Simulation summary

Compound	Space group	Case	Method	Result
TaPd	P4/nmm	In substituting for Pd, 1 in 16	rev-vdW-DF2	density of states within about 0.4 eV of the Fermi energy 0.714 states/eV per atom
Y2Ir2Zn	Immm, orthorhombic	-	SevenNet-0 (machine-learned potential)	modulus of rigidity (Hill average) 28.14 GPa; VRH-averaged elastic modulus E 78.43 GPa; highest Γ-point phonon frequency of the simulation cell 182.3 cm⁻¹; ν_VRH 0.393; longitudinal sound velocity v_l (polycrystalline) 3.963 km s⁻¹; speed of sound (shear waves, polycrystal) 1.661 km s⁻¹
InZrS2	P-3m1, trigonal	-	r²SCAN	Zr–S nearest-neighbor distance 2.58 Å; In–S nearest-neighbor distance 3.35 Å
MoPt2	Immm, orthorhombic	at 4 GPa	TM	density of states within about 0.2 eV of the Fermi energy 0.596 states/eV per atom; Fermi-surface average of v_F 5.457 10⁵ m/s
Rb2TlPO4	I-42m, tetragonal	-	r²SCAN	lowest optical-branch frequency at the BZ center (negative for an imaginary mode) -60.30 cm⁻¹
ScNbRh4	F-43m, cubic	-	PET-OMat-S (machine-learned potential)	modulus of rigidity (Hill average) 89.97 GPa; VRH-averaged elastic modulus E 234.9 GPa; C11 291.5 GPa; C12 156.2 GPa; C44 108.9 GPa; ν_VRH 0.305
In2H2SeS	P1, triclinic	1/1 SL	rev-vdW-DF2	mean atomic volume 24 Å³ per atom
C11H12Cl2N2OS	P-1	-	r2SCAN+rVV10	m_e* 26.00 m0
moskvinite-(Y) (KNa2YSi6O15)	-	-	r2SCAN with spin–orbit coupling	spin-orbit-induced spin splitting in the valence band 0.00 meV; valence-band linear Rashba/Dresselhaus spin-splitting coefficient 0.00 eV Å; magnitude of the conduction-band spin splitting 0.00 meV; conduction-band spin-splitting coefficient α 0.00 eV Å
Zr2TiInO	P4/mmm, tetragonal	-	r²SCAN	bare intraband plasma frequency ħω_p 2.79 eV; smallest eigenvalue of the unscreened plasma frequency tensor 2.21 eV; lowest plasmon excitation energy 14.81 eV; plasmonic quality factor −ε_1/ε_2 at 633 nm 0.00; solar absorptance at zero transmittance 43 %; visible light transmission (VLT) through a 10 nm film 20 %
Ba2LaAg2TaO8	P4/mmm, tetragonal	-	r²SCAN	formation energy from the elements -2.4 eV per atom
Ca2Pd4AgSb3	P-4m2	-	r²SCAN	bare intraband plasma frequency ħω_p 4.18 eV; smallest eigenvalue of the unscreened plasma frequency tensor 3.35 eV; lowest plasmon excitation energy 12.37 eV; plasmonic quality factor −ε_1/ε_2 at 633 nm 0.56; solar absorptance at zero transmittance 43 %; visible light transmission (VLT) through a 10 nm film 47 %
Mg5In2Sn	Immm	-	r²SCAN	bare intraband plasma frequency ħω_p 7.35 eV; smallest eigenvalue of the unscreened plasma frequency tensor 7.18 eV; lowest plasmon excitation energy 11.89 eV; plasmonic quality factor −ε_1/ε_2 at 633 nm 1.1; solar absorptance at zero transmittance 20 %; visible light transmission (VLT) through a 10 nm film 14 %
Ni7B3	P63mc	-	r²SCAN	N(E_F) 0.48 per eV per atom
FeNpBr6	P-31m, trigonal	-	r2SCAN+U+rVV10	hull distance 0.0 meV/atom; ρ_calc 5.06 g/cm3; DFT+SOC formation energy -1.312 eV per atom
YSiTe3	P-31m, trigonal	-	r2SCAN+rVV10	formation energy from the elements -0.9 eV per atom